Computed values

HISS gives K3La3S3Te2Se (space group Cm) a cell volume (24 atoms) of 786.8 Å³.

r²SCAN gives Fe3Al5 (space group P4/mmm) a cell volume (Z = 1) of 99.84 Å³.

PBEsol predicts that ScInS3 (space group P2/m) has a cell volume (Z = 2) of 266.7 Å³ and a volume per atom of 26.67 Å³.

r²SCAN predicts that Gd2Au2Sn (space group P4_2/mnm) has a cell volume of 479.2 Å³, a number of formula units Z of 4 and a volume per atom of 23.96 Å³.